Computed values

compound & symmetry & system & theory & solution enthalpy ΔH$_{sol}$ of zinc [eV] & enthalpy of dissolution per Zn atom at saturation [eV] & relaxation volume of the Zn solute [Å3] \\
\hline
Co$_{4}$Ir$_{3}$ & Immm & dilute-limit Zn incorporation & r2SCAN meta-GGA & -0.33 & 0.15 & 1.7 \\